Simulation summary

Within r2SCAN, SrCa2Ag2 (space group I4/mmm, No. 139) is found to have a σ_abs/V for a small spherical nanoparticle in water at λ = 400–700 nm of 63 μm²/μm³ and a σ_abs/V for a small spherical nanoparticle in water at λ = 700–1350 nm of 4.5 μm²/μm³.
InGa (space group Pmmm) was studied in r2SCAN, where its σ_abs/V for a small spherical nanoparticle in water at λ = 400–700 nm equals 3.0 μm²/μm³ and its σ_abs/V for a small spherical nanoparticle in water at λ = 700–1350 nm equals 1.0 μm²/μm³.
Tb3Ni7B2 (space group P63/mmc, No. 194) was studied in r2SCAN, where its σ_abs/V for a small spherical nanoparticle in water at λ = 400–700 nm equals 15 μm²/μm³ and its σ_abs/V for a small spherical nanoparticle in water at λ = 700–1350 nm equals 4.2 μm²/μm³.
fluorite-type neptunium dihydride was studied in r2SCAN, where its σ_abs/V for a small spherical nanoparticle in water at λ = 400–700 nm equals 22 μm²/μm³ and its σ_abs/V for a small spherical nanoparticle in water at λ = 700–1350 nm equals 9.1 μm²/μm³.
Within r2SCAN, Mg2GaSn2 (space group Cmc21, No. 36) is found to have a σ_abs/V for a small spherical nanoparticle in water at λ = 400–700 nm of 6.5 μm²/μm³ and a σ_abs/V for a small spherical nanoparticle in water at λ = 700–1350 nm of 1.8 μm²/μm³.
Ti3Ta3Pt2 (space group R32, No. 155) was studied in r2SCAN, where its σ_abs/V for a small spherical nanoparticle in water at λ = 400–700 nm equals 12 μm²/μm³ and its σ_abs/V for a small spherical nanoparticle in water at λ = 700–1350 nm equals 2.8 μm²/μm³.
Within r2SCAN, BaSr2RhIn (space group P4/mmm, No. 123) is found to have a σ_abs/V for a small spherical nanoparticle in water at λ = 400–700 nm of 26 μm²/μm³ and a σ_abs/V for a small spherical nanoparticle in water at λ = 700–1350 nm of 9.5 μm²/μm³.
NbMn (space group Pm-3m, No. 221) was studied in r2SCAN, where its σ_abs/V for a small spherical nanoparticle in water at λ = 400–700 nm equals 6.9 μm²/μm³ and its σ_abs/V for a small spherical nanoparticle in water at λ = 700–1350 nm equals 2.1 μm²/μm³.